Formula & Space group & Theory & Remark & Result \\
\hline
CsKTl2Pb2 & P4mm & r²SCAN & - & conventional cell volume 240.2 Å³; number of atoms in the cell 6; volume per atom 40.04 Å³ \\
In4IrRhLa2 & Amm2, no. 38 & r²SCAN & - & conventional cell volume (Z = 2) 372.6 Å³; volume per atom 23.29 Å³ \\
Ca2Cs2PAs & Pmma, no. 51 & MACE-MPA-0 (machine-learned potential) & - & conventional cell volume (12 atoms) 423.7 Å³; volume per atom 35.31 Å³ \\
Al2InLaO6 & R32, no. 155 & SevenNet-l3i5 (machine-learned potential) & - & conventional cell volume (hexagonal axes, 30 atoms) 322.9 Å³ \\
V2SrO6 & P-31m, no. 162 & r²SCAN & - & conventional cell volume (Z = 1) 114.8 Å³ \\
Pd14FeTi & P4/mmm, no. 123 & r²SCAN & - & conventional cell volume (16 atoms) 236.3 Å³ \\
willemite-II Si3N4 & I-43d & MACE-MPA-0 (machine-learned potential) & - & conventional cell volume (28 atoms) 273.0 Å³; volume per atom 9.750 Å³ \\
KB2SbO6 & R-3, no. 148 & SCAN & - & conventional cell volume (hexagonal axes, 30 atoms) 373.6 Å³ \\
AlPd2Mg2 & Immm, no. 71 & EAM (force field) & doubtful: it relaxed to a cell whose proportions differ from the given one's by over 8% & conventional cell volume (Z = 2) 191.8 Å³ \\
Sn2GeSi3N8 & Pm, no. 6 & PBEsol & - & conventional cell volume 176.6 Å³; number of formula units Z 1 \\
Gd4Co4Ge7 & I4/mmm & PBE+U & - & conventional cell volume (60 atoms) 1041 Å³ \\
SnSiO4 & F-43m, no. 216 & PBE & - & conventional cell volume (24 atoms) 548.8 Å³ \\